Crystal; Symmetry; Functional; Result
hexagonal SiSn; P6̄m2; DFT-PBEsol; "unit cell volume 107.3 Å³; number of atoms in the cell 4"
Pr4Cu4O11; P2/m; r²SCAN+U; unit cell volume (Z = 2) 451.4 Å³
triclinic Ca₃La₂YO₃(BO₃)₃; P1; DFT-r2SCAN; "unit cell volume 273.2 Å³; number of formula units Z 1; volume per atom 13.01 Å³"
YHfZn17; R3m; DFT-r2SCAN; "unit cell volume (hexagonal axes) 854.4 Å³; number of atoms in the cell 57"